{"formula": "orthorhombic HoCoSi2", "sg": "Cmcm, orthorhombic", "xc": "r2SCAN", "reflectivity at 450 nm [%]": 40, "reflectivity at 550 nm [%]": 39, "reflectivity at 633 nm [%]": 44, "reflectivity at 650 nm [%]": 46}
{"formula": "TiS2", "sg": "P63/mmc", "experimental value": "TiS2 (C6 (CdI2 type), P-3m1): electron mass = 1.5 m_e (9e+20 carriers per cm³, 298 K, n-type, slightly Ti-rich); TiS2 (C6, P-3m1): electron mass = 1.5 m_e (single crystal, 9e+20 carriers per cm³, 298 K, n-type, Ti-rich)", "xc": "r2SCAN+rVV10", "effective mass of electrons in the (001) plane [m0]": 0.52, "effective electron mass in the c direction [m0]": 1.0}
{"formula": "monoclinic Y2ScAlO6 (010) surface", "sg": "P2_1/c, monoclinic", "case": "d_slab = 11.1 Å", "xc": "r2SCAN", "surface formation energy [J m⁻²]": 1.49}
{"formula": "orthorhombic Al2SnSb2", "sg": "Pnma, orthorhombic", "xc": "HSE06+D3", "total magnetic moment per atom [μB per atom]": 0.00}
{"formula": "monoclinic NaTl2InBr4", "sg": "P2/m, monoclinic", "xc": "r2SCAN+rVV10", "effective mass of electrons [m0]": 0.36}
{"formula": "tetragonal PbTiO3", "xc": "r2SCAN", "highest thickness-shear piezoelectric coupling K² [%]": 29.4, "maximum effective transverse piezoelectric stress constant of a clamped thin film [C/m2]": 2.62, "highest figure of merit for piezoelectric energy harvesting [GPa]": 18.7}
{"formula": "monoclinic Mg5Sn2", "sg": "C2/m, monoclinic", "case": "in the In5Sn2 lattice", "xc": "PBEsol", "remark": "doubtful", "DOS within ~0.2 eV of E_F [states/eV per atom]": 0.421}
{"formula": "monoclinic SrCaNd2Co4", "sg": "Pm, monoclinic", "xc": "r2SCAN", "remark": "4f moments left out", "maximum local moment m_max [Bohr magnetons]": 1.60, "μ_0M_s [T]": 0.00, "abs((N_↑ − N_↓)/(N_↑ + N_↓)) at E_F [%]": 0.00, "energy advantage of parallel spin alignment over the best alternative arrangement [meV per magnetic atom]": -35}
{"formula": "hexagonal C8H4F6N4Zn", "sg": "P6_4, hexagonal", "xc": "r2SCAN+rVV10", "E_form [eV atom⁻¹]": -0.68}
{"formula": "Ca2CoZnC", "sg": "P4/mmm", "xc": "r2SCAN", "3d-projected local density of states at the Fermi level per eV per calcium atom": 0.45, "3d-projected local density of states at the Fermi level per eV per cobalt atom": 0.55, "3d-projected local density of states at the Fermi level per eV per zinc atom": 0.004, "2p-projected local density of states at the Fermi level per eV per carbon atom": 0.16}
{"formula": "orthorhombic K3AuGe4", "sg": "Pmmn, orthorhombic", "xc": "r2SCAN", "low-frequency dielectric constant": 12.9}
{"formula": "tetragonal Hf2NbRh", "sg": "P4/mmm, tetragonal", "xc": "r2SCAN", "Hf 5d orbital occupancy per atom": 2.9, "centre of gravity of the occupied Hf 5d states with respect to the Fermi energy [eV]": -2.15, "Nb 4d orbital occupancy per atom": 4.3, "centre of gravity of the occupied Nb 4d states with respect to the Fermi energy [eV]": -1.56, "Rh 4d orbital occupancy per atom": 8.3, "centre of gravity of the occupied Rh 4d states with respect to the Fermi energy [eV]": -3.11}